* Mn3Co2 in R-3m: r2SCAN meta-GGA unit cell volume (hexagonal axes, 15 atoms) 184.9 Å³
* Nb-Pd compound NbPd$_2$ in #69: r2SCAN meta-GGA unit cell volume (12 atoms) 190.8 Å³
* Co3Cu2Be3Si in I4mm: r2SCAN meta-GGA unit cell volume 169.9 Å³, number of atoms in the cell 18, volume per atom 9.440 Å³
* La-Ag-Al compound LaAgAl$_2$ in #63: r2SCAN meta-GGA cell volume V 369.6 Å³, number of atoms in the cell 16
* ordered Sn$_{0.875}$Ge$_{0.125}$ in #215: DFT (PBE) cell volume (8 atoms) 278.4 Å³
* Ge$_3$As$_2$Se$_3$ in #123: r2SCAN+rVV10 unit-cell volume (Z = 1) 166.5 Å³, volume per atom 20.81 Å³
* YInV$_2$O$_8$ (yttrium indium vanadium oxide) in #119: r2SCAN meta-GGA volume of the unit cell 306.4 Å³, number of formula units Z 2
* CrPu$_2$VO$_6$ (chromium plutonium vanadium oxide) in #14: r2SCAN meta-GGA conventional cell volume (Z = 2) 230.8 Å³
* CrVMoWC2 in P4mm: HSEsol cell volume V (Z = 1) 63.89 Å³
* YScTa$_2$O$_8$ (yttrium scandium tantalum oxide) in #82: r2SCAN meta-GGA unit cell volume (Z = 2) 279.7 Å³, volume per atom 11.65 Å³
* CsCl-type AuMg: HSE12 volume of the conventional unit cell (2 atoms) 35.36 Å³
* Mg-Zr-Ag compound MgZrAg$_2$ in #225: r2SCAN meta-GGA volume of the conventional unit cell (Z = 4) 303.2 Å³, volume per atom 18.95 Å³
* CoZnO2 in R-3m: PET-OMat-S (machine-learned potential) conventional cell volume (hexagonal axes) 120.4 Å³, number of formula units Z 3, volume per atom 10.03 Å³
* Cu3TaTeSe3 in R3m: HSE06+D3 unit cell volume (hexagonal axes) 535.7 Å³, number of atoms in the cell 24
* Zr$_2$W$_2$C$_3$ (zirconium tungsten carbide) in #44: r2SCAN meta-GGA conventional cell volume 180.8 Å³, number of formula units Z 2
* InTaN$_2$ (indium tantalum nitride) in #61: r2SCAN meta-GGA cell volume V (64 atoms) 1124 Å³